Calculated properties

We ran r2SCAN+rVV10 on amorphous Se-S-Sb (34 at.% S and 5 at.% Sb, balance Se) (remark: a learned potential made the glass) and found that its harmonic phonon specific heat at 100 K is 0.253 J/(g K), its harmonic phonon specific heat at 150 K is 0.303 J/(g K), its harmonic phonon specific heat at 200 K is 0.330 J/(g K), its harmonic phonon specific heat at 250 K is 0.346 J/(g K), its harmonic phonon specific heat at 300 K is 0.356 J/(g K) and its harmonic phonon specific heat at 400 K is 0.367 J/(g K).
When amorphous Sb-S (43 at.% S, balance Sb) is calculated with r2SCAN+rVV10 (remark: a learned potential made the glass), the harmonic phonon specific heat at 500 K is 0.294 J/(g K) and the harmonic phonon specific heat at 600 K is 0.295 J/(g K).
When amorphous Ge-Te-As-Sb (31 at.% Te, 25 at.% As and 13 at.% Sb, balance Ge) is calculated with r2SCAN+rVV10 (remark: a learned potential made the glass), the harmonic phonon specific heat at 100 K is 0.191 J/(g K), the harmonic phonon specific heat at 150 K is 0.223 J/(g K), the harmonic phonon specific heat at 200 K is 0.237 J/(g K), the harmonic phonon specific heat at 250 K is 0.244 J/(g K), the harmonic phonon specific heat at 300 K is 0.248 J/(g K) and the harmonic phonon specific heat at 400 K is 0.252 J/(g K).
When amorphous SiC1.174 (density 2.572 g/cm³) is calculated with r2SCAN+rVV10 (remark: a learned potential made the glass; the glass is under strong stress), the harmonic phonon specific heat at 100 K is 0.167 J/(g K), the harmonic phonon specific heat at 150 K is 0.348 J/(g K), the harmonic phonon specific heat at 200 K is 0.519 J/(g K), the harmonic phonon specific heat at 250 K is 0.664 J/(g K), the harmonic phonon specific heat at 300 K is 0.780 J/(g K) and the harmonic phonon specific heat at 400 K is 0.941 J/(g K).